According to r2SCAN, GdO2 (space group C2/m) (at 600 K) has a lattice thermal conductivity κ$_{L}$ in the a direction of 6.1 W/m·K, a κ$_{lat}$ (b axis) of 5.9 W/m·K and a lattice thermal conductivity along the c axis of 4.8 W/m·K.

According to r2SCAN+U+rVV10, Tl2AgMnCl6 (space group I4/m) has a mean Bader atomic volume of thallium of 30.5 Å^3, a mean Bader atomic volume of silver of 16.4 Å^3, a mean Bader atomic volume of manganese of 9.9 Å^3 and a mean Bader atomic volume of chlorine of 26.8 Å^3.

According to HSE06, NiAl5 (space group C2/m) (remark: without LO-TO splitting) has a highest Γ-point phonon frequency of 377 cm⁻¹.

At the r2SCAN+rVV10 level, a CaS (100) [Fm-3m]/SrZrO$_{3}$ (100) [Pm-3m] junction, lattice match 3 shows an ideal work of separation (W$_{sep}$) of 0.936 J/m^2, a shortest distance across the interface of 2.35 Å and an interfacial dipole of 0.247 eV.

At the r2SCAN + spin-orbit coupling level, electrons in the conduction band of Sr$_{4}$Al$_{6}$O$_{12}$S (space group #217) shows a thermoelectric power at 300 K and a carrier density of 1e+18 cm⁻³ of -386 μV K⁻¹, a thermoelectric power at 300 K and a carrier density of 1e+19 cm⁻³ of -197 μV K⁻¹ and a thermoelectric power at 300 K and a carrier density of 1e+20 cm⁻³ of -60 μV K⁻¹.

According to r2SCAN, Nb$_{15}$MoO$_{40}$F (space group #5) has a m$_{e}$*[010] of 0.59 m₀, an electron mass in a direction 6° away from the perpendicular to the b–c plane of 8.3 m₀ and a conduction-band effective mass at 6° from the c axis of 14 m₀.

At the r2SCAN level, PbSn$_{3}$O$_{8}$ (space group #71) shows a shear modulus μ of 84 GPa and a Young's modulus of elasticity of 219 GPa.

According to r2SCAN+rVV10, a ZrO$_{2}$ (001) [P4$_{2}$/nmc]/TaC (100) [Fm-3m] junction (remark: this method missed its lab check) has an out-of-plane static ε$_{r}$ of the film of 18.5.

At the r2SCAN+rVV10 with HSE06 band edges level, a Cs-on-Cd antisite (CsCd) in CsYCdSe$_{3}$ (space group #63) (growth conditions most conducive to defect formation) shows a defect formation energy at the valence band maximum (q = +3) of 2.29 eV, a defect formation energy at the valence band maximum (q = +1) of 2.01 eV, a defect formation energy at the valence band maximum (q = 0) of 2.98 eV and a defect formation energy at the valence band maximum (q = -1) of 4.01 eV.

According to r2SCAN, Pd4Cu3Bi (space group P4/mmm) has a number of 4d electrons per palladium atom in filled states of 9.4, an occupied Pd 4d band centre relative to E$_{F}$ of -2.94 eV, a number of 3d electrons per copper atom in filled states of 9.8, an occupied Cu 3d band centre relative to E$_{F}$ of -2.33 eV, a number of 6s electrons per bismuth atom in filled states of 1.7 and an occupied Bi 6s band centre relative to E$_{F}$ of -11.57 eV.

According to r2SCAN+rVV10, a Zn$_{3}$P$_{2}$ (101) [P4$_{2}$/nmc]/KHoS$_{2}$ (0001) [R-3m] junction has an ideal work of separation (W$_{sep}$) of 0.505 J/m^2, a shortest distance across the interface of 2.26 Å and an interfacial dipole of 2.56 eV.

According to r2SCAN+D4, C$_{3}$H$_{6}$N$_{8}$ (space group #2) (+2% (001) biaxial strain) (remark: doubtful) has a m$_{e}$* of 4.50 m₀.

At the r2SCAN+rVV10 level, Cs$_{2}$Na$_{12}$Te$_{7}$ (space group #174) shows an energy above the convex hull of 0.0 meV/atom, a cohesive energy of 2.70 eV atom⁻¹, a density of 3.57 g/cm^3 and a formation energy with SOC of -1.138 eV atom⁻¹.

At the r2SCAN level, AgCu$_{2}$PS$_{4}$ (space group #31) shows an elastic constant C$_{11}$ of 113 GPa, an elastic constant C$_{12}$ of 61.8 GPa, an elastic constant C$_{13}$ of 55.7 GPa, an elastic constant C$_{22}$ of 111 GPa, an elastic constant C$_{23}$ of 48.6 GPa and an elastic constant C$_{33}$ of 145 GPa.

At the r2SCAN level, Zr$_{2}$Al (space group #140) (+3% uniaxial deformation along [100]) shows a lowest zone-centre optic mode frequency (negative when imaginary) of 86.91 cm⁻¹.

According to r2SCAN, K$_{2}$Pt(CO$_{3}$)$_{2}$ (space group #12) has a m$_{e}$*[010] of 0.33 m₀ and a c-axis electron effective mass of 2.9 m₀.